Compound  Theory  Interfacial energy per unit area (γ_int) [J/m²]
ScSb/ZnS(001) stack  r2SCAN meta-GGA  -0.01
Hf5Ge3/CdSe(000-1) stack  r2SCAN meta-GGA  -0.33
TaCr2/Si(111) stack  r2SCAN meta-GGA  0.65
V2C/AlSb(001) stack  r2SCAN meta-GGA  1.26
Mg2Y/Cd2SeTe(001) stack  r2SCAN meta-GGA  -1.51
ZrGa/β-Ga2O3(100) stack  r2SCAN meta-GGA  -0.80
Pt2Ge/GaN(0001) stack  r2SCAN meta-GGA  0.78
Zr2Pd/H-terminated diamond(111) stack  r2SCAN meta-GGA  0.56
LaPt5 on diamond(001)  r2SCAN meta-GGA  4.39
LaCu2 on ZnS(001)  r2SCAN meta-GGA  -1.63
Nb/ZnTe(110) stack  r2SCAN meta-GGA  0.65
Pd5In3/InGaP2(110) stack  r2SCAN meta-GGA  0.57
TaNi2 on 3C-SiC(110)  r2SCAN meta-GGA  2.13
CuAl/BAs(001) stack  r2SCAN meta-GGA  1.21
NiSi2/Ga2AsP(001) stack  r2SCAN meta-GGA  0.39
YSi/CdSe(10-10) stack  r2SCAN meta-GGA  -1.75